DFT results

According to PET-OMAD, anharmonic (SCPH), on a structure that the potential relaxed and DFT didn't, WO3 in P4/ncc (temperature: 600) has a lattice vibrational entropy at T = 600 K (SCPH, ML force field) of 135.2 J/(mol K), a lowest temperature of dynamical stability from SCPH with an MLIP of 230 K and a MLIP-based SCPH anharmonicity σ at T = 600 K excluding zero-point fluctuations of 0.40.
At the PET-OMAD, anharmonic (SCPH), on a structure that the potential relaxed and DFT didn't level, Cs2WO4 in Pnma (temperature: 600) shows a lattice vibrational entropy at T = 600 K (SCPH, ML force field) of 354.9 J/(mol K), a lowest temperature of dynamical stability from SCPH with an MLIP of 0.0 K and a MLIP-based SCPH anharmonicity σ at T = 600 K excluding zero-point fluctuations of 0.42.